Calculated properties

With DFT (r2SCAN), we obtain for Hf1 Pt6 Sc1 (space group P4/mmm) a volume of the unit cell of 127.3 Å³ and a number of atoms in the cell of 8.